DFT results

## Ti6GaC in R-3
DFT (r2SCAN) results
average volume per atom: 15.5 Å3/atom

## GdPt₂InSi in P4/nmm
DFT (r2SCAN) results
partial DOS of Gd 5d states at EF per eV and Gd atom: 0.79
partial DOS of Gd 4f states at EF per eV and Gd atom: 0.054
partial DOS of Pt 5d states at EF per eV and Pt atom: 0.35
partial DOS of In 5s states at EF per eV and In atom: 0.045
partial DOS of In 5p states at EF per eV and In atom: 0.54
partial DOS of Si 3p states at EF per eV and Si atom: 0.42

## Mg6MnGa2, (10-10) film, about 14 Å thick (on the ordered crystal's own axes), with Sn for the outermost Ga
hybrid DFT (HSE06) results
theoretical VBM–CBM gap: 0.00 eV

## Mg6ZnO7 in I4/mmm
DFT (PBEsol) results
wavenumber of the lowest-lying optical phonon at the Brillouin zone centre (negative if imaginary): 110.4 cm⁻¹
direction-averaged optical dielectric constant: 3.445
κl,avg (300 K): 21.23 W m-1 K-1
basal-plane (⊥ c) lattice thermal conductivity at T = 300 K: 25.04 W m-1 K-1
average κL at 300 K (isotopically pure): 22.36 W m-1 K-1
direction-averaged n(0): 1.856